| Formula | System | Functional | XPS binding energy shift [eV] | Initial-state contribution to the binding energy shift [eV] | Final-state contribution to the core-level shift [eV] |
|---|---|---|---|---|---|
| delafossite LaCuO$_2$ | La 3d core level, reference: fcc lanthanum, in space group 225 | r²SCAN | 0.56 | -2.60 | 3.16 |